Task: estimate the r2SCAN+rVV10 result for C7H5CuN5O3 in P-1.
Answer: field gradient Vzz (Cu) -14.5 ×10²¹ V/m², field gradient's asymmetry (Cu) 0.18, quadrupole coupling size (Cu) 76.9 MHz and highest NQR line (Cu) 38.6 MHz

Task: estimate the MACE-MPA-0 (machine-learned potential) result for CrMn2B6 in P6/mmm.
Answer: lowest optical phonon at the zone centre (negative if imaginary) 133.6 cm⁻¹